First-principles data

## Mn4VFeGe2N2 (I422)
r2SCAN results
remark: doubtful; another spin order may be lower
net moment: 13.05 μB/formula unit